* AlCr4S8 (#216), absolute temperature 600 K: r2SCAN upper cut-off frequency enclosing 50% of the integrated spectral thermal conductivity κ(ω) for 100 nm grains 69 cm^-1, upper cut-off frequency enclosing 90% of the integrated spectral thermal conductivity κ(ω) for 100 nm grains 177 cm^-1
* BiGa3(BO3)4 (#155), absolute temperature 600 K: r2SCAN upper cut-off frequency enclosing 50% of the integrated spectral thermal conductivity κ(ω) for 100 nm grains 91 cm^-1, upper cut-off frequency enclosing 90% of the integrated spectral thermal conductivity κ(ω) for 100 nm grains 295 cm^-1
* Sr4FeNbO8 (#65), absolute temperature 300 K: r²SCAN+U upper cut-off frequency enclosing 50% of the integrated spectral thermal conductivity κ(ω) for 100 nm grains 163 cm^-1, upper cut-off frequency enclosing 90% of the integrated spectral thermal conductivity κ(ω) for 100 nm grains 383 cm^-1
* CaMg2As2 (#164), absolute temperature 300 K: r2SCAN upper cut-off frequency enclosing 50% of the integrated spectral thermal conductivity κ(ω) for 100 nm grains 96 cm^-1, upper cut-off frequency enclosing 90% of the integrated spectral thermal conductivity κ(ω) for 100 nm grains 151 cm^-1
* Zn3GaCr8S16 (R3m), at 300 K: r2SCAN upper cut-off frequency enclosing 50% of the integrated spectral thermal conductivity κ(ω) for 100 nm grains 79 cm^-1, upper cut-off frequency enclosing 90% of the integrated spectral thermal conductivity κ(ω) for 100 nm grains 174 cm^-1
* EuCrTeO6 (P-31c), at 600 K: r2SCAN upper cut-off frequency enclosing 50% of the integrated spectral thermal conductivity κ(ω) for 100 nm grains 80 cm^-1, upper cut-off frequency enclosing 90% of the integrated spectral thermal conductivity κ(ω) for 100 nm grains 313 cm^-1
* Ca2GaRhO5 (#36), absolute temperature 600 K: r2SCAN upper cut-off frequency enclosing 50% of the integrated spectral thermal conductivity κ(ω) for 100 nm grains 106 cm^-1, upper cut-off frequency enclosing 90% of the integrated spectral thermal conductivity κ(ω) for 100 nm grains 275 cm^-1
* Zn2Si2As3P (#5), absolute temperature 300 K: r2SCAN upper cut-off frequency enclosing 50% of the integrated spectral thermal conductivity κ(ω) for 100 nm grains 69 cm^-1, upper cut-off frequency enclosing 90% of the integrated spectral thermal conductivity κ(ω) for 100 nm grains 160 cm^-1
* M-type yttrium tantalate, absolute temperature 300 K: r2SCAN upper cut-off frequency enclosing 50% of the integrated spectral thermal conductivity κ(ω) for 100 nm grains 91 cm^-1, upper cut-off frequency enclosing 90% of the integrated spectral thermal conductivity κ(ω) for 100 nm grains 371 cm^-1
* orthorhombic neodymium orthoferrite, absolute temperature 300 K: r²SCAN+U upper cut-off frequency enclosing 50% of the integrated spectral thermal conductivity κ(ω) for 100 nm grains 74 cm^-1, upper cut-off frequency enclosing 90% of the integrated spectral thermal conductivity κ(ω) for 100 nm grains 288 cm^-1
* SrBiO2Br (#63), absolute temperature 300 K: r2SCAN upper cut-off frequency enclosing 50% of the integrated spectral thermal conductivity κ(ω) for 100 nm grains 58 cm^-1, upper cut-off frequency enclosing 90% of the integrated spectral thermal conductivity κ(ω) for 100 nm grains 359 cm^-1
* BeZnSn2As4 (#121), absolute temperature 600 K: r2SCAN upper cut-off frequency enclosing 50% of the integrated spectral thermal conductivity κ(ω) for 100 nm grains 62 cm^-1, upper cut-off frequency enclosing 90% of the integrated spectral thermal conductivity κ(ω) for 100 nm grains 123 cm^-1
* MnV2Se4S2 (#160), absolute temperature 600 K: r²SCAN+rVV10 upper cut-off frequency enclosing 50% of the integrated spectral thermal conductivity κ(ω) for 100 nm grains 86 cm^-1, upper cut-off frequency enclosing 90% of the integrated spectral thermal conductivity κ(ω) for 100 nm grains 150 cm^-1
* TiP2S6 (#43), absolute temperature 300 K: r2SCAN upper cut-off frequency enclosing 50% of the integrated spectral thermal conductivity κ(ω) for 100 nm grains 42 cm^-1, upper cut-off frequency enclosing 90% of the integrated spectral thermal conductivity κ(ω) for 100 nm grains 115 cm^-1
* Sr3GdRhO6 (#167), absolute temperature 300 K: r2SCAN upper cut-off frequency enclosing 50% of the integrated spectral thermal conductivity κ(ω) for 100 nm grains 78 cm^-1, upper cut-off frequency enclosing 90% of the integrated spectral thermal conductivity κ(ω) for 100 nm grains 199 cm^-1
* C14 TaCo2 (#194), absolute temperature 300 K: r2SCAN upper cut-off frequency enclosing 50% of the integrated spectral thermal conductivity κ(ω) for 100 nm grains 144 cm^-1, upper cut-off frequency enclosing 90% of the integrated spectral thermal conductivity κ(ω) for 100 nm grains 230 cm^-1